Q: What does PET-OMat-S (machine-learned potential) give for Ru₂GdKS₆ [P4/mmm, tetragonal]?
A: The unit cell volume is 201.3 Å³ and the number of formula units Z is 1.

Task: estimate the SevenNet-l3i5+D3(BJ) (machine-learned potential) result for strontium aluminum tantalate [P4/mmm, tetragonal].
Answer: unit cell volume 121.5 Å³, number of formula units Z 1 and volume per atom 12.15 Å³